crystal; space group; method; result
K7LiSi8; Pa-3, #205; r²SCAN; "mean atoms-in-molecules (AIM) charge on K 0.76 e; mean atoms-in-molecules (AIM) charge on Li 0.86 e; mean atoms-in-molecules (AIM) charge on Si -0.78 e"
ScRuRhSi; F-43m; r²SCAN; "mean atoms-in-molecules (AIM) charge on Sc 1.51 e; mean atoms-in-molecules (AIM) charge on Ru -0.81 e; mean atoms-in-molecules (AIM) charge on Rh -0.92 e; mean atoms-in-molecules (AIM) charge on Si 0.21 e"
La3Cu2Au3; Cmcm, #63; r²SCAN; "mean atoms-in-molecules (AIM) charge on La 1.51 e; mean atoms-in-molecules (AIM) charge on Cu -0.36 e; mean atoms-in-molecules (AIM) charge on Au -1.27 e"
CaAgCu2Cl6; P-1, #2; r²SCAN+U; "mean atoms-in-molecules (AIM) charge on Ag 0.67 e; mean atoms-in-molecules (AIM) charge on Ca 1.60 e; mean atoms-in-molecules (AIM) charge on Cu 0.81 e; mean atoms-in-molecules (AIM) charge on Cl -0.65 e"
Ba6SeS3Br2; C2/m, #12; r²SCAN+rVV10; "mean atoms-in-molecules (AIM) charge on Ba 1.33 e; mean atoms-in-molecules (AIM) charge on Se -1.53 e; mean atoms-in-molecules (AIM) charge on S -1.55 e; mean atoms-in-molecules (AIM) charge on Br -0.91 e"
NbCoSi; Pnma, #62; r²SCAN; "mean atoms-in-molecules (AIM) charge on Nb 1.18 e; mean atoms-in-molecules (AIM) charge on Co -0.65 e; mean atoms-in-molecules (AIM) charge on Si -0.53 e"
BaPtBi3; Pmn2_1, #31; r²SCAN+rVV10; "mean atoms-in-molecules (AIM) charge on Ba 1.27 e; mean atoms-in-molecules (AIM) charge on Pt -1.00 e; mean atoms-in-molecules (AIM) charge on Bi -0.09 e"
Y5Si3N9; Cmce; r²SCAN; "mean atoms-in-molecules (AIM) charge on Y 2.06 e; mean atoms-in-molecules (AIM) charge on Si 3.18 e; mean atoms-in-molecules (AIM) charge on N -2.20 e"
TiCuAs2; P4/nmm; r²SCAN; "mean atoms-in-molecules (AIM) charge on Ti 1.46 e; mean atoms-in-molecules (AIM) charge on Cu 0.14 e; mean atoms-in-molecules (AIM) charge on As -0.80 e"
Li2Cr2SnO6; Cmce; r²SCAN+U; "mean atoms-in-molecules (AIM) charge on Li 0.91 e; mean atoms-in-molecules (AIM) charge on Cr 1.82 e; mean atoms-in-molecules (AIM) charge on Sn 2.51 e; mean atoms-in-molecules (AIM) charge on O -1.33 e"
MgPd7As2Te2; I4/mmm; r²SCAN; "mean atoms-in-molecules (AIM) charge on Mg 1.62 e; mean atoms-in-molecules (AIM) charge on Pd -0.31 e; mean atoms-in-molecules (AIM) charge on As 0.18 e; mean atoms-in-molecules (AIM) charge on Te 0.11 e"
C16H16Cl4N2O6U; P-1; r²SCAN+rVV10; "mean atoms-in-molecules (AIM) charge on N -1.35 e; mean atoms-in-molecules (AIM) charge on H 0.25 e; mean atoms-in-molecules (AIM) charge on U 2.88 e; mean atoms-in-molecules (AIM) charge on C 0.33 e; mean atoms-in-molecules (AIM) charge on O -1.13 e; mean atoms-in-molecules (AIM) charge on Cl -0.68 e"
Sr2Mg6Ag3; P-62m, #189; r²SCAN; "mean atoms-in-molecules (AIM) charge on Sr 1.36 e; mean atoms-in-molecules (AIM) charge on Mg 0.79 e; mean atoms-in-molecules (AIM) charge on Ag -2.49 e"
TlCeAlSe4; P2_1/m, #11; r²SCAN+rVV10; "mean atoms-in-molecules (AIM) charge on Tl 0.65 e; mean atoms-in-molecules (AIM) charge on Ce 1.86 e; mean atoms-in-molecules (AIM) charge on Al 2.22 e; mean atoms-in-molecules (AIM) charge on Se -1.18 e"
Mg2Ga3; P4/mbm; r²SCAN; "mean atoms-in-molecules (AIM) charge on Mg 1.54 e; mean atoms-in-molecules (AIM) charge on Ga -1.03 e"
Pd21Sn2P6; Fm-3m, #225; r²SCAN; "mean atoms-in-molecules (AIM) charge on Pd -0.08 e; mean atoms-in-molecules (AIM) charge on Sn 0.76 e; mean atoms-in-molecules (AIM) charge on P 0.02 e"
SrPd4Si2; P4_2/mnm, #136; r²SCAN; "mean atoms-in-molecules (AIM) charge on Sr 1.37 e; mean atoms-in-molecules (AIM) charge on Pd -0.53 e; mean atoms-in-molecules (AIM) charge on Si 0.37 e"
Sc3Pt12Al; P4/mmm, #123; r²SCAN; "mean atoms-in-molecules (AIM) charge on Sc 1.72 e; mean atoms-in-molecules (AIM) charge on Pt -0.61 e; mean atoms-in-molecules (AIM) charge on Al 2.13 e"
RuRhPt2; I-4m2, #119; r²SCAN; "mean atoms-in-molecules (AIM) charge on Ru 0.41 e; mean atoms-in-molecules (AIM) charge on Rh 0.12 e; mean atoms-in-molecules (AIM) charge on Pt -0.27 e"
AlTaCl8; Cmcm, #63; r²SCAN+rVV10; "mean atoms-in-molecules (AIM) charge on Al 2.45 e; mean atoms-in-molecules (AIM) charge on Ta 2.56 e; mean atoms-in-molecules (AIM) charge on Cl -0.63 e"
SrLa2SbN; P4/mmm, #123; r²SCAN+rVV10; "mean atoms-in-molecules (AIM) charge on Sr 1.27 e; mean atoms-in-molecules (AIM) charge on La 1.30 e; mean atoms-in-molecules (AIM) charge on Sb -1.99 e; mean atoms-in-molecules (AIM) charge on N -1.88 e"
TiIr6Ga5; Immm, #71; r²SCAN; "mean atoms-in-molecules (AIM) charge on Ti 1.61 e; mean atoms-in-molecules (AIM) charge on Ir -0.96 e; mean atoms-in-molecules (AIM) charge on Ga 0.83 e"
TiTaMo2; Fm-3m; r²SCAN; "mean atoms-in-molecules (AIM) charge on Ti 1.19 e; mean atoms-in-molecules (AIM) charge on Ta 0.32 e; mean atoms-in-molecules (AIM) charge on Mo -0.76 e"
CuMnIrS4; Imma; r²SCAN; "mean atoms-in-molecules (AIM) charge on Cu 0.60 e; mean atoms-in-molecules (AIM) charge on Mn 1.34 e; mean atoms-in-molecules (AIM) charge on Ir 0.64 e; mean atoms-in-molecules (AIM) charge on S -0.64 e"